DFT results

Within r²SCAN+rVV10, Sn6GaTe8 in R-3, #148 is found to have an interlayer sliding barrier of 9.50 meV/Å² and an interlayer sliding barrier (at the harder gap if there are two) of 9.50 meV/Å².
CrInCl6 in C2, #5 was studied in r²SCAN+rVV10, where its interlayer sliding barrier equals 0.98 meV/Å² and its interlayer sliding barrier (at the harder gap if there are two) equals 0.98 meV/Å².